Simulation summary

orthorhombic IrMn3V4 [Pmmm] | r²SCAN | real relative permittivity (n² − k²) at 633 nm 1.7 | ε″(633 nm) 22
monoclinic Cu2IrNi [C2/m] | r²SCAN | real relative permittivity (n² − k²) at 633 nm -11 | ε″(633 nm) 23
hexagonal CuSc6Sn2 [P-62m] | r²SCAN | real relative permittivity (n² − k²) at 633 nm 1.9 | ε″(633 nm) 11
tetragonal Au3In4PtSr2 [P-4m2] | r²SCAN | real relative permittivity (n² − k²) at 633 nm -15 | ε″(633 nm) 14
tetragonal N2NiSc2 [I4/mmm] | r²SCAN | real relative permittivity (n² − k²) at 633 nm 2.4 | ε″(633 nm) 6.1
orthorhombic Ag4Ca4Sr3 [Immm] | r²SCAN | real relative permittivity (n² − k²) at 633 nm -10 | ε″(633 nm) 5.7
hexagonal CuInTb [P-62m] | r²SCAN | real relative permittivity (n² − k²) at 633 nm 0.86 | ε″(633 nm) 17
Ta4AlB10 [P6/mmm] | r²SCAN | real relative permittivity (n² − k²) at 633 nm -11 | ε″(633 nm) 22